Task: estimate the r²SCAN+U result for CdRhPuO6 (space group P-31c).
Answer: electric field gradient Vzz at Cd -3.03 ×10²¹ V/m², electric field gradient asymmetry η at the cadmium nucleus 0.00, electric field gradient Vzz at Rh -3.56 ×10²¹ V/m², electric field gradient asymmetry η at the rhodium nucleus 0.00, electric field gradient Vzz at O -7.71 ×10²¹ V/m² and electric field gradient asymmetry η at the oxygen nucleus 0.58

Q: What does r2SCAN meta-GGA give for Y2Mn17C3 (space group R3)?
A: The electric field gradient Vzz at C is 0.89 ×10²¹ V/m² and the electric field gradient asymmetry η at the carbon nucleus is 0.82.

Task: estimate the r²SCAN+rVV10 result for HgSbI3 (space group R-3).
Answer: electric field gradient Vzz at Sb 1.16 ×10²¹ V/m², electric field gradient asymmetry η at the antimony nucleus 0.00, absolute value of the nuclear quadrupole coupling constant of antimony 15.3 MHz, highest nuclear quadrupole resonance frequency of antimony 4.58 MHz, electric field gradient Vzz at I -45.1 ×10²¹ V/m² and electric field gradient asymmetry η at the iodine nucleus 0.31

Q: What does r2SCAN meta-GGA give for Mg6Ga5Ge (space group Cmmm)?
A: The electric field gradient Vzz at Ge is -6.58 ×10²¹ V/m², the electric field gradient asymmetry η at the germanium nucleus is 0.30, the absolute value of the nuclear quadrupole coupling constant of germanium is 31.2 MHz and the highest nuclear quadrupole resonance frequency of germanium is 5.16 MHz.

Task: estimate the r2SCAN meta-GGA result for Ni4IrCu (space group C2/m).
Answer: electric field gradient Vzz at Cu -0.95 ×10²¹ V/m², absolute value of the nuclear quadrupole coupling constant of copper 5.07 MHz and highest nuclear quadrupole resonance frequency of copper 2.54 MHz

Task: estimate the r2SCAN meta-GGA result for Ba4YMg5 (space group P4/mmm).
Answer: electric field gradient Vzz at Y 6.20 ×10²¹ V/m² and electric field gradient asymmetry η at the yttrium nucleus 0.00

Q: What does r²SCAN+rVV10 give for NaCeBrCl4 (space group C2/m)?
A: The electric field gradient Vzz at Na is 0.71 ×10²¹ V/m², the electric field gradient asymmetry η at the sodium nucleus is 0.07, the absolute value of the nuclear quadrupole coupling constant of sodium is 1.79 MHz, the highest nuclear quadrupole resonance frequency of sodium is 0.894 MHz, the electric field gradient Vzz at Ce is 12.4 ×10²¹ V/m² and the electric field gradient asymmetry η at the cerium nucleus is 0.69.

Q: What does r2SCAN meta-GGA give for Ba3Pt2In (space group P21/c)?
A: The electric field gradient Vzz at In is 16.6 ×10²¹ V/m², the electric field gradient asymmetry η at the indium nucleus is 0.34, the absolute value of the nuclear quadrupole coupling constant of indium is 309 MHz and the highest nuclear quadrupole resonance frequency of indium is 51.1 MHz.

Q: What does r2SCAN meta-GGA give for Ag2ZnSnS4 (space group I-42m)?
A: The electric field gradient Vzz at Sn is 2.44 ×10²¹ V/m², the electric field gradient asymmetry η at the tin nucleus is 0.00, the electric field gradient Vzz at S is 12.0 ×10²¹ V/m², the electric field gradient asymmetry η at the sulfur nucleus is 0.66, the absolute value of the nuclear quadrupole coupling constant of sulfur is 20.1 MHz and the highest nuclear quadrupole resonance frequency of sulfur is 10.7 MHz.

Q: What does r²SCAN+U give for LiScVCl6 (space group P-31c)?
A: The electric field gradient Vzz at Cl is -7.72 ×10²¹ V/m², the electric field gradient asymmetry η at the chlorine nucleus is 0.17, the absolute value of the nuclear quadrupole coupling constant of chlorine is 15.3 MHz and the highest nuclear quadrupole resonance frequency of chlorine is 7.66 MHz.

Task: estimate the r2SCAN meta-GGA result for Sc5BS4 (space group I4/m).
Answer: electric field gradient Vzz at B 0.53 ×10²¹ V/m², electric field gradient asymmetry η at the boron nucleus 0.00, absolute value of the nuclear quadrupole coupling constant of boron 0.521 MHz, highest nuclear quadrupole resonance frequency of boron 0.261 MHz, electric field gradient Vzz at S 1.28 ×10²¹ V/m² and electric field gradient asymmetry η at the sulfur nucleus 0.42

Q: What does r²SCAN+rVV10 give for Ag2PtBr5 (space group Cmcm)?
A: The electric field gradient Vzz at Ag is 5.73 ×10²¹ V/m² and the electric field gradient asymmetry η at the silver nucleus is 0.97.

Task: estimate the r²SCAN+U result for CeAc2CoO6 (space group P21/c).
Answer: electric field gradient Vzz at Co 9.43 ×10²¹ V/m², electric field gradient asymmetry η at the cobalt nucleus 0.38, absolute value of the nuclear quadrupole coupling constant of cobalt 95.7 MHz, highest nuclear quadrupole resonance frequency of cobalt 20.2 MHz, electric field gradient Vzz at Ac -27.1 ×10²¹ V/m² and electric field gradient asymmetry η at the actinium nucleus 0.33

Task: estimate the r2SCAN meta-GGA result for Ta3RuAl2C (space group Fd-3m).
Answer: electric field gradient Vzz at C -0.49 ×10²¹ V/m² and electric field gradient asymmetry η at the carbon nucleus 0.00

Task: estimate the r2SCAN meta-GGA result for Sr3MgSn3 (space group C2/m).
Answer: electric field gradient Vzz at Mg -0.45 ×10²¹ V/m², electric field gradient asymmetry η at the magnesium nucleus 0.76, absolute value of the nuclear quadrupole coupling constant of magnesium 2.15 MHz and highest nuclear quadrupole resonance frequency of magnesium 0.592 MHz

Q: What does r²SCAN+rVV10 give for Na2YNpSe4 (space group P2/m)?
A: The electric field gradient Vzz at Y is 0.93 ×10²¹ V/m² and the electric field gradient asymmetry η at the yttrium nucleus is 0.03.